DFT results

Cu3SiSeS3 [Cm]; r2SCAN meta-GGA; σ_abs/V for a small spherical nanoparticle in water at λ = 400–700 nm 2.1 μm²/μm³; σ_abs/V for a small spherical nanoparticle in water at λ = 700–1350 nm 17 μm²/μm³
BaIrRhO6 [P-31c]; MACE-MPA-0 (machine-learned potential); V/N 15.8 A^3/atom
Sc2Cd2C [No. 166]; r2SCAN meta-GGA; ε2^inter(0.5 eV) 48; ε2^inter(0.75 eV) 42; ε2^inter(1 eV) 26; ε2^inter(1.25 eV) 26; ε2^inter(1.5 eV) 31; ε2^inter(2 eV) 20
Rb2LiFeMo3O12 [No. 62]; HSE06 hybrid DFT; calculated E_gap 4.00 eV
YTi2S4I [P4/mmm]; r2SCAN meta-GGA; unit-cell edge length a 4.691 Å; cell parameter along the c axis 9.372 Å; density 3.541 g/cc; average nearest-neighbor distance ⟨dNN⟩ 2.474 Å; shortest I–neighbor distance in the first coordination shell 2.754 Å; maximum distance from I to its first-shell neighbors 2.754 Å
ScMgSn2 [No. 139]; r2SCAN meta-GGA; DOS(EF) 0.57 per eV per atom
Sr2Sc2O5 [No. 12]; r2SCAN meta-GGA (remark: has imaginary modes); frequency of the most unstable phonon mode -33 1/cm; maximum phonon frequency 717 1/cm; highest longitudinal-optic mode frequency at the Brillouin zone centre 717 1/cm
Sc0.938Mo0.062N [Fm-3m], random alloy; r2SCAN meta-GGA; V/N 11.2 A^3/atom
Ta4AlW5 [P4/mmm], -0.5% biaxial strain in the (001) plane; SevenNet-0 (machine-learned potential); frequency of the lowest Γ-point optical mode (negative values denote imaginary frequencies) 41.01 1/cm
Cd2Zn3STe4(11-20) slab [No. 160], film thickness 6.5 Å; DFT (PBEsol); surface formation energy 0.24 J/m^2
Ba7SrTi8O24 [No. 107], V_O, crystallographic site 8d, x/a = 0.25, y/b = 0, z/c = 0.87; HSE06 hybrid DFT (remark: further charges may be stable; By its imaginary polar vibration the perfect crystal would distort at 0 K, and these numbers are for the undistorted form); (2+/+) thermodynamic transition level above the valence band edge 3.28 eV; (2+/+) thermodynamic transition level below the conduction band edge 0.08 eV
RbGaPaBr6 [P-31c]; r2SCAN+rVV10; electric field gradient (EFG) Vzz at rubidium nuclei 0.95 ×10²¹ V/m²; rubidium electric field gradient (EFG) asymmetry parameter 0.00; size of the Rb NMR quadrupolar coupling CQ 3.08 MHz; highest zero-field quadrupole resonance frequency of the Rb nuclei 1.54 MHz; electric field gradient (EFG) Vzz at gallium nuclei 0.38 ×10²¹ V/m²; gallium electric field gradient (EFG) asymmetry parameter 0.00